Simulation summary

r²SCAN run on Mo2PH in P63/mmc finished: magnetic moment = 0.00 μB per formula unit
HSE12s run on Ni₂Rh₃InCo₁₀ in Pm, #6 (remark: another spin order may be lower) finished: net moment = 24.80 μB/formula unit